DFT results

Q: What does r²SCAN with HSE06 band edges give for Zr at the Lu position in zircon-type LuVO4 (remark: further charges may be stable)?
A: The unpaired electrons (charge +1) is 0.00 and the unpaired electrons (charge 0) is 1.